Simulation summary

Within r2SCAN, columbite titanium dioxide is found to have a conventional cell volume (12 atoms) of 123.2 Å³.
Within r²SCANh, monoclinic H3 Mn4 O8 in Cm is found to have a conventional cell volume of 255.0 Å³ and a number of atoms in the cell of 30.
Within PBE, cubic B1 F4 In1 Se1 in F-43m is found to have a conventional cell volume (Z = 4) of 406.1 Å³.
Within r²SCAN+rVV10, rhombohedral magnesium zirconate in R3c is found to have a conventional cell volume (hexagonal axes, Z = 6) of 342.3 Å³ and a volume per atom of 11.41 Å³.
monoclinic C2 Cr1 Mo1 S2 in P2/m was studied in PBE, where its conventional cell volume equals 81.06 Å³ and its number of atoms in the cell equals 6.
tetragonal Mo1 Nb1 Ta1 W1 in I4/mmm was studied in OFR2, where its conventional cell volume (16 atoms) equals 264.0 Å³.
Within PBEsol, monoclinic Al2 As3 Ga4 P2 Sb1 in Cm is found to have a conventional cell volume of 546.9 Å³ and a number of formula units Z of 2.
trigonal Cd1 Mg3 S6 Zn2 in P3m1 was studied in PBEsol, where its conventional cell volume equals 266.1 Å³ and its number of formula units Z equals 1.